Simulation summary

Mo2TeSe3 (P3m1) was studied in r2SCAN+rVV10 and r2SCAN, where its Fröhlich coupling constant α for electrons equals 0.059, its conduction-band polaron binding energy equals 1.8 meV, its m*_pol (electron) equals 0.76 m_e, its hole Fröhlich coupling constant equals 0.068, its E_b (hole polaron) equals 2.1 meV and its hole polaron effective mass equals 1.2 m_e.
the zinc gold fluoride ZnAuF₅ (P-1) was studied in r2SCAN, where its Fröhlich coupling constant α for electrons equals 6.62, its hole Fröhlich coupling constant equals 5.21, its E_b (hole polaron) equals 221 meV and its average LO phonon energy equals 39 meV.